Calculated properties

Formula  Space group  Case  Theory  avg. transverse strain ε_T [%]
Ag-Au-Cu-Sn compound AgAu7CuSn2  Cm, No. 8  uniaxial strain ∥ [100]: -2.25%  r²SCAN  1.106
1T-HfSe2  P-3m1, No. 164  uniaxial strain ∥ [1-100]: +4.5%  HSE06+D3  -0.714
tetragonal Mo5Si3  I4/mcm, No. 140  uniaxial strain ∥ [110]: +1.5%  r²SCAN  -0.397